Calculated properties

SrCoAl2 (No. 11) by PBEsol+DMFT => linear specific heat coefficient γ 7.656 mJ/(mol K²)
a-InGeAsSe (atomic ratio In:Ge:As:Se = 9:10:29:52) by r²SCAN+rVV10 (remark: a learned potential made the glass) => phonon contribution to the entropy at 300 K 4.91 k_B per atom, zero-point energy (ZPE) 26.5 meV per atom
CoRh2Te4 (C2/m) by r²SCAN => energy above the convex hull 67 meV per atom, atomization energy per atom 3.86 eV/atom, N(EF) 0.26 per eV per atom, unrenormalized Sommerfeld coefficient γ0 4.34 mJ/(mol K²), crystal density 8.35 g/cm³, E_form (SOC) -0.326 eV/atom
V4SiC2S (No. 187) by PBEsol+DMFT => linear specific heat coefficient γ 15.864 mJ/(mol K²)
Sc2TiO5 (No. 36) by harmonic phonons in HSE06 (as a correction to r²SCAN's) => HSE06 vibrational entropy S_vib at 298 K 128.8 J/(mol K), lattice heat capacity at 298 K from HSE06 harmonic phonons 147.2 J/(mol K), high-to-low edge ratio of the lowest-lying vibrational band gap with the HSE06 hybrid functional (1 for a gapless spectrum) 1, highest Γ-point phonon frequency without LO-TO splitting (HSE06) 757 cm⁻¹, wavenumber of the largest imaginary mode at the HSE06 level (written as negative, 0 if absent) 0 cm⁻¹, HSE06 frequency of the softest zone-centre optic mode (negative when imaginary) 116 cm⁻¹
PdNi5Te8 (No. 216) by PBEsol+DMFT => linear specific heat coefficient γ 27.59 mJ/(mol K²)
Y3CuAl4 (No. 59) by r²SCAN => energy above the convex hull 97 meV per atom, atomization energy per atom 4.25 eV/atom, N(EF) 0.57 per eV per atom, unrenormalized Sommerfeld coefficient γ0 10.72 mJ/(mol K²), crystal density 4.14 g/cm³
CaIn2SnTe4 (No. 10) by r²SCAN+rVV10 => phonon entropy at 50 K 82.4 J/(mol K), phonon entropy at 100 K 186.4 J/(mol K), phonon entropy at 200 K 314.4 J/(mol K), phonon entropy at 298 K 392.0 J/(mol K), phonon entropy at 600 K 529.6 J/(mol K), phonon entropy at 1000 K 631.2 J/(mol K)
Mn3Al5 (I4/mmm) by r²SCAN => energy above the convex hull 0.0 meV per atom, atomization energy per atom 3.74 eV/atom, N(EF) 0.29 per eV per atom, unrenormalized Sommerfeld coefficient γ0 5.36 mJ/(mol K²), crystal density 4.42 g/cm³
SmCu4Ag (No. 216) by r²SCAN => N(EF) 0.48 per eV per atom, unrenormalized Sommerfeld coefficient γ0 6.72 mJ/(mol K²), crystal density 9.36 g/cm³
a-Zr–Y–O (27.9 at.% Zr, 6.5 at.% Y and 65.6 at.% O) by r²SCAN+rVV10 (remark: a learned potential made the glass) => phonon contribution to the entropy at 300 K 2.32 k_B per atom, zero-point energy (ZPE) 66.6 meV per atom
BaAg6Ge2 (P4/mmm) by r²SCAN => energy above the convex hull 41 meV per atom, atomization energy per atom 3.17 eV/atom, N(EF) 0.30 per eV per atom, unrenormalized Sommerfeld coefficient γ0 6.39 mJ/(mol K²), crystal density 8.34 g/cm³
Mg5Au4Bi (No. 123) by r²SCAN => energy above the convex hull 39 meV per atom, atomization energy per atom 2.96 eV/atom, N(EF) 0.31 per eV per atom, unrenormalized Sommerfeld coefficient γ0 7.4 mJ/(mol K²), crystal density 9.60 g/cm³, E_form (SOC) -0.503 eV/atom
Y8CP3Se4 (R-3m) by r²SCAN => energy above the convex hull 10 meV per atom, atomization energy per atom 5.68 eV/atom, N(EF) 0.31 per eV per atom, unrenormalized Sommerfeld coefficient γ0 11.5 mJ/(mol K²), crystal density 5.18 g/cm³
Ni9GaGe2 (P-3m1) by PBEsol+DMFT => linear specific heat coefficient γ 43.18 mJ/(mol K²)
Mg2Fe3Ge (No. 194) by r²SCAN => energy above the convex hull 146 meV per atom, atomization energy per atom 3.58 eV/atom, N(EF) 0.49 per eV per atom, unrenormalized Sommerfeld coefficient γ0 6.96 mJ/(mol K²), crystal density 5.32 g/cm³